Simulation summary

Al₂BP₃ (P3m1) by LDA => volume of the unit cell 102.3 Å³, number of formula units Z 1
intermetallic NbCoAl₅ (P4/mmm) by PBEsol => volume of the unit cell 105.7 Å³, number of formula units Z 1
Rb2GeBr2I2 (I4/mmm) by PBEsol => volume of the unit cell (Z = 2) 533.3 Å³, volume per atom 38.10 Å³
MgCdBe2Te4 (I-4) by r2SCAN+rVV10 => volume of the unit cell (16 atoms) 441.4 Å³
InCuH₂O₂ (P-4m2) by PBE+D3(BJ) => volume of the unit cell (6 atoms) 65.18 Å³, volume per atom 10.86 Å³
C₁₄H₈AgN₃O₃ (P-1) by r2SCAN+rVV10 => volume of the unit cell 632.2 Å³, number of formula units Z 2
HfNF (R-3m) by HSE06 => volume of the unit cell (hexagonal axes) 270.7 Å³, number of atoms in the cell 18, volume per atom 15.04 Å³
intermetallic Mn₂FePdCo₂ (P4mm) by PBEsol => volume of the unit cell 72.50 Å³, number of formula units Z 1, volume per atom 12.08 Å³
rhombohedral MoS₂ by LDA => volume of the unit cell (hexagonal axes) 152.0 Å³, number of formula units Z 3
TiSn₃S₆Se₂ (R-3m) by PBEsol => volume of the unit cell (hexagonal axes) 829.8 Å³, number of formula units Z 3, volume per atom 23.05 Å³
gallium aluminum arsenide Ga₃AlAs₄ (P3m1) by PET-OMAD-S (machine-learned potential) => volume of the unit cell 182.2 Å³, number of formula units Z 1, volume per atom 22.77 Å³
lutetium bismuth phosphide Lu₄Bi₃P (Pm-3m) by revTPSS => volume of the unit cell 217.1 Å³, number of atoms in the cell 8
titanium carbide Ti₂C (Cmcm) by LDA => volume of the unit cell 149.9 Å³, number of formula units Z 4
laitakarite (Bi4Se3) (R-3m) by optB88-vdW => volume of the unit cell (hexagonal axes) 674.6 Å³, number of formula units Z 3, volume per atom 32.12 Å³
ScF3 (Pnma) by r2SCAN+rVV10 => volume of the unit cell 167.4 Å³, number of formula units Z 4
gadolinium tin iodide Gd₂SnI₂ (R-3m) by r2SCAN+rVV10 => volume of the unit cell (hexagonal axes, 15 atoms) 536.2 Å³, volume per atom 35.75 Å³